Calculations on AgNi2GaF8 (Cmmm) with r2SCAN+U yield a ΔH_f of -2.25 eV per atom.
Calculations on triclinic NbCo3O8 (P1) with DFT-HSE06 yield a maximum magnitude of the atomic-sphere moment μ(Co) of 1.06 μB.
With HISS, we obtain for PdCu5 (Cmmm) a minimum optical phonon frequency ω_min at the Γ point (imaginary modes negative) of 125.2 cm^-1.
Calculations on Ba2AgZn3 (Fmmm) with DFT-r2SCAN yield a real dielectric function ε_1(633 nm) of -12 and an imaginary permittivity ε″ at 633 nm of 9.6.